r²SCAN+U gives LiSr₃MoO₆ (C2/c) an electron effective mass m* of 1.70 m_e.
DFT-r2SCAN gives NH₄Y(SO₄)₂·H₂O (P2₁/c) a per-atom electron population of the occupied S(3p) states of 1.2, an occupied S 3p band center relative to the valence band maximum of -5.93 eV, a per-atom electron population of the occupied O(2p) states of 4.9 and an occupied O 2p band center relative to the valence band maximum of -2.79 eV.
DFT-r2SCAN gives ZrNb₅C₅ (C2/m) an imaginary part of the interband dielectric function at 3 eV of 13 and an imaginary part of the interband dielectric function at 5 eV of 12.
Experiment gives SrCO3 (strontianite, Pnma) a density of 3.72 g/cm³. DFT-r2SCAN predicts that SrCO₃ (P2₁/m) has an E_above_hull of 18 meV atom⁻¹, a cohesion energy of 6.03 eV per atom and a crystallographic density Dx of 3.68 g/cm^3.